Simulation summary

r2SCAN, against HSE06's band edges gives V on Ga's site in Ag2Ga2SeS3 [C2] an EC − ED of 1.41 eV and a min(ET − EV, EC − ET) for the deepest defect level of 0.62 eV.
r2SCAN+rVV10, against HSE06's band edges gives a Cu-on-In substitution (Cu_In) in Ba4In2Te2Se5 [P4/mbm] an EC − ED of 2.47 eV, an acceptor transition level relative to the valence band maximum of 0.69 eV and a min(ET − EV, EC − ET) for the deepest defect level of 1.23 eV.
r2SCAN+rVV10, against HSE06's band edges gives a Sn-on-S substitution (Sn_S) in BiS2 (bismuth disulfide) [C2/m] an EC − ED of 0.77 eV, an acceptor transition level relative to the valence band maximum of 1.10 eV and a min(ET − EV, EC − ET) for the deepest defect level of 0.77 eV.
r2SCAN, against HSE06's band edges predicts that the Zn interstitial (Zn_i) in Sr2Hf3O8 [C2/m] has an EC − ED of 1.79 eV, an acceptor transition level relative to the valence band maximum of 5.25 eV and a min(ET − EV, EC − ET) for the deepest defect level of 1.79 eV.
r2SCAN, against HSE06's band edges gives interstitial Cu in pyrochlore Lu2Ge2O7 [Fd-3m] an EC − ED of 0.38 eV, an acceptor transition level relative to the valence band maximum of 4.96 eV and a min(ET − EV, EC − ET) for the deepest defect level of 1.76 eV.
r2SCAN, against HSE06's band edges gives interstitial Fe in BaSi4O9 [P321] an EC − ED of 1.04 eV, an acceptor transition level relative to the valence band maximum of 5.55 eV and a min(ET − EV, EC − ET) for the deepest defect level of 3.01 eV.
r2SCAN+rVV10, against HSE06's band edges gives the Fe interstitial (Fe_i) in GeAsSe [Pnna] an EC − ED of 0.53 eV, an acceptor transition level relative to the valence band maximum of 1.99 eV and a min(ET − EV, EC − ET) for the deepest defect level of 0.65 eV.
r2SCAN, against HSE06's band edges gives an As-on-Se substitution (As_Se) in ordered Mg0.25Zn0.75Se [I-42m] an EC − ED of 2.53 eV, an acceptor transition level relative to the valence band maximum of 0.96 eV and a min(ET − EV, EC − ET) for the deepest defect level of 0.96 eV.
r2SCAN, against HSE06's band edges predicts that Pr on Ti's site in Zn2Ti3O8 [P63mc] has an EC − ED of 3.04 eV, an acceptor transition level relative to the valence band maximum of 1.00 eV and a min(ET − EV, EC − ET) for the deepest defect level of 1.00 eV.
r2SCAN, against HSE06's band edges gives a Cr-on-Si substitution (Cr_Si) in alpha-silicon nitride an EC − ED of 5.25 eV, an acceptor transition level relative to the valence band maximum of 3.37 eV, a min(ET − EV, EC − ET) for the deepest defect level of 2.76 eV, a defect emission peak energy of 2.55 eV and a classical capture barrier of 1.98 eV.
r2SCAN, against HSE06's band edges predicts that the H interstitial (H_i) in antifluorite dimagnesium carbide has an EC − ED of 0.04 eV, a min(ET − EV, EC − ET) for the deepest defect level of 0.04 eV, an acceptor transition level relative to the valence band maximum of 1.36 eV and a formation energy of H_i⁺ at the VBM of -0.01 eV.
r2SCAN, against HSE06's band edges predicts that interstitial Li in wolframite-type MgMoO4 [P2/c] has an EC − ED of 0.73 eV and a min(ET − EV, EC − ET) for the deepest defect level of 0.73 eV.